DFT results

Task: estimate the PBEsol result for rhombohedral intermetallic Y2RuCo3 (R-3m).
Answer: unit cell volume (hexagonal axes, 18 atoms) 273.7 Å³

Task: estimate the r2SCAN result for tetragonal sodium beryllium tin sulfide (Na2BeSnS4) (I-4).
Answer: volume of the conventional unit cell (16 atoms) 359.8 Å³